Computed values

tetragonal ordered Mg$_{0.5}$Zn$_{0.5}$GeAs$_2$ (I$\bar{4}$); DFT-PBEsol; volume of the conventional unit cell (16 atoms) 375.9 Å³; volume per atom 23.49 Å³
Rb3Pb2USe6 (C2/m); r2SCAN+rVV10; cell volume (Z = 2) 770.9 Å³
orthorhombic Mo$_2$Pd$_3$Au$_3$ (Pmmn); DFT-r2SCAN (remark: doubtful); unit cell volume 257.6 Å³; number of atoms in the cell 16
hexagonal ZrW$_2$AlC$_2$ (P6$_3$/mmc); TM; cell volume (12 atoms) 155.4 Å³
cubic SrF$_2$ (Fm$\bar{3}$m); DFT-HSE06; volume of the conventional unit cell (12 atoms) 197.2 Å³
monoclinic KCaGd$_2$Y$_3$O$_5$Cl$_6$ (Cm); DFT-r2SCAN; cell volume V (36 atoms) 832.7 Å³
tetragonal ordered PbZr$_{0.5}$Ti$_{0.5}$O$_3$ (P4mm); DFT-PBE; cell volume V 142.2 Å³; number of atoms in the cell 10; volume per atom 14.22 Å³
delafossite CuScO$_2$ (R$\bar{3}$m); DFT-r2SCAN; unit cell volume (hexagonal axes, Z = 3) 153.2 Å³